We ran r2SCAN on rhombohedral IrBiS2 [No. 166] (remark: metallic, and in good metals electrons carry most of the heat) and found that its bulk over shear modulus is 3.69, its longitudinal sound speed is 3.89 km/s, its transverse sound speed is 1.74 km/s, its mean sound speed is 1.96 km/s, its Debye temperature is 208 K and its minimum lattice thermal conductivity is 0.52 W/(m K).